crystal, space group, method, vibrational entropy (50 K) [J/(mol K)], vibrational entropy (100 K) [J/(mol K)], vibrational entropy (200 K) [J/(mol K)], vibrational entropy (298 K) [J/(mol K)], vibrational entropy (600 K) [J/(mol K)], vibrational entropy (1000 K) [J/(mol K)], lab value
I2Sn, "C2/m, no. 12", r2SCAN+rVV10, 43.2, 85.8, 135.0, 164.4, 216.6, 254.7, standard entropy = 167.8 J/(mol K) (298 K)
BaNpO4(OH)·H2O, "P-1, no. 2", DFT-r2SCAN, 25, 74, 158, 226, 370, 488, -
Er3BeCrS7, P63, DFT-r2SCAN, 34, 104, 238, 337, 533, 683, -
AlO6PtSr2, "P-1, no. 2", DFT-r2SCAN, 13, 53, 141, 213, 366, 488, -
S2SeY2, "Immm, no. 71", r2SCAN+rVV10, 18.0, 55.0, 119.0, 163.5, 247.5, 310.0, -
B3BiNiO7, "Aem2, no. 39", r2SCAN+U, 10, 34, 91, 150, 300, 437, -
BaO10Sc2Si3, "P2_1/m, no. 11", DFT-r2SCAN, 16, 61, 166, 261, 482, 669, -
BiCa2O6Ta, "Cmc2_1, no. 36", DFT-r2SCAN, 27, 75, 168, 242, 396, 518, -